Calculated properties

When Cr₃Tl₂Te₆ (C2/m, No. 12) is calculated with r2SCAN+rVV10, the Tl 6s projected DOS at the Fermi level (states/eV per Tl atom) is 0.096, the Tl 6p projected DOS at the Fermi level (states/eV per Tl atom) is 0.036, the Cr 3d projected DOS at the Fermi level (states/eV per Cr atom) is 0.13, the Te 5s projected DOS at the Fermi level (states/eV per Te atom) is 0.005 and the Te 5p projected DOS at the Fermi level (states/eV per Te atom) is 0.38.

When BiCu₄Sr₂Sb₃ (P4̄m2, No. 115) is calculated with r2SCAN, the Sr 4d projected DOS at the Fermi level (states/eV per Sr atom) is 0.19, the Cu 3d projected DOS at the Fermi level (states/eV per Cu atom) is 0.13, the Bi 6s projected DOS at the Fermi level (states/eV per Bi atom) is 0.036, the Bi 6p projected DOS at the Fermi level (states/eV per Bi atom) is 0.52, the Sb 5s projected DOS at the Fermi level (states/eV per Sb atom) is 0.031 and the Sb 5p projected DOS at the Fermi level (states/eV per Sb atom) is 0.41.

When Sc₅As₂Te₂ (Cmce, No. 64) is calculated with r2SCAN, the Sc 3d projected DOS at the Fermi level (states/eV per Sc atom) is 0.74, the As 4s projected DOS at the Fermi level (states/eV per As atom) is 0.009, the As 4p projected DOS at the Fermi level (states/eV per As atom) is 0.061, the Te 5s projected DOS at the Fermi level (states/eV per Te atom) is 0.003 and the Te 5p projected DOS at the Fermi level (states/eV per Te atom) is 0.041.

When SrAgZnGe2 (I-4m2) is calculated with r2SCAN, the Sr 4d projected DOS at the Fermi level (states/eV per Sr atom) is 0.19, the Ag 4d projected DOS at the Fermi level (states/eV per Ag atom) is 0.065, the Zn 3d projected DOS at the Fermi level (states/eV per Zn atom) is 0.009, the Ge 4s projected DOS at the Fermi level (states/eV per Ge atom) is 0.026 and the Ge 4p projected DOS at the Fermi level (states/eV per Ge atom) is 0.32.